Formula, Symmetry, Case, Functional, Result
inverse Heusler CoFe2Ti, -, -, DFT-r2SCAN, V/N 12.3 Å³ per atom
rhombohedral Co2Dy5B6, R-3m, -, DFT-r2SCAN, elastic stiffness constant C11 267 GPa; elastic stiffness constant C12 41.4 GPa; elastic stiffness constant C13 52.3 GPa; elastic stiffness constant C33 152 GPa; elastic stiffness constant C44 57.4 GPa; elastic stiffness constant C14 0.7 GPa
(NH4)2CrF5·6H2O, P-3c1, -, r2SCAN+U+rVV10, EFG Vzz (N) 0.114 ×10²¹ V/m²; η of the EFG at N 0.00; magnitude of CQ(N) 0.056 MHz; highest ν_NQR(N) 0.042 MHz; EFG Vzz (Cr) 0.58 ×10²¹ V/m²; η of the EFG at Cr 0.00
orthorhombic Y3O4Cl, Cmcm, temperature: 600 K, DFT-r2SCAN, phonon frequency at 50% of cumulative κ_lat (grain size 100 nm) 130 cm⁻¹; phonon frequency at 90% of cumulative κ_lat (grain size 100 nm) 422 cm⁻¹